Crystal, Space group, expt., Theory, Remark, Result
AgInOS, "P2₁/c, monoclinic", -, r²SCAN, doubtful, theoretical bandgap energy 0.41 eV
calcium orthovanadate (Ca₃V₂O₈), "I4₁22, tetragonal", "Ca3V2O8 (R3c): optical gap = 3.5 eV (fundamental absorption boundary, optical absorption)", HSE06, -, theoretical Eg^dir 4.86 eV
Ti₆Sb₂O, "P-3m1, trigonal", -, PBEsol, -, modulus of rigidity 34 GPa; Young's modulus 95 GPa
C₁₈H₂₈FeN₁₄O₂Se₂, "P-1, triclinic", -, HSE06, -, ion-clamped dielectric constant 2.90; RI 1.70; birefringence Δn 0.160; sub-bandgap reflectance 0.067; high-frequency polarizability α∞ 57.4 Å³ per formula unit
BaAu₆Ga, "R-3m, rhombohedral", -, r²SCAN, -, ratio of absorption cross-section to particle volume for a small sphere suspended in water at wavelengths of 400 to 700 nm 21 μm²/μm³; ratio of absorption cross-section to particle volume for a small sphere suspended in water at wavelengths of 700 to 1350 nm 5.0 μm²/μm³
Ba2Al2Sn5, P4/mmm, -, r²SCAN, -, reflectivity for light of wavelength 450 nm 64 %; reflectivity for light of wavelength 550 nm 69 %; reflectivity for light of wavelength 633 nm 72 %; reflectivity for light of wavelength 650 nm 72 %
thulium nickel borocarbide (TmNi₂B₂C), "I4/mmm, tetragonal", "TmNi2B2C (phase not stated): Debye temperature = 320 K (1.5 to 400 K, calorimetric, specific heat)", r²SCAN, "metallic, and in good metals electrons carry most of the heat", B/G ratio 2.42; vl 6.10 km s⁻¹; transverse wave speed cT 3.14 km s⁻¹; mean acoustic wave velocity 3.52 km s⁻¹; characteristic Debye temperature Θ 479 K; minimal lattice thermal conductivity (k_min) 1.4 W/m-K
Bi2WO6, P42/mnm, -, r²SCAN with spin–orbit coupling, -, 900 K thermoelectric power (TEP) without doping -77 μV/K